| Formula | Symmetry | System | Method | Result |
|---|---|---|---|---|
| Zr2N | P4_2/mnm | - | DFT-LDA | density of states N(E) averaged over approximately E_F ± 0.2 eV 0.542 states/eV per atom |
| Sr2Pd3AuAl4 | P-4m2 | - | r²SCAN | shortest Pd–Al distance 2.56 Å; shortest Au–Al distance 2.57 Å; shortest Sr–Pd distance 3.36 Å |
| Sr2Pd4Zn3Al | P-4m2 | Tl-on-Al substitution, site fraction 1/4 | MS-PBEl | density of states N(E) averaged over approximately E_F ± 0.4 eV 0.401 states/eV per atom |
| RbPaTe3 | P6_3/mmc | - | r2SCAN shifted to the HSE06 gap + spin-orbit coupling | long-wavelength limit of the optical refractive index n_∞ 3.16; optical permittivity ε_opt 9.98; optical constant n at 589 nm 2.66; zero-frequency electronic birefringence Δn(0) 0.408; optical anisotropy Δn (589 nm) 0.098; energy at which direct absorption first reaches 1 per micrometre 0.55 eV |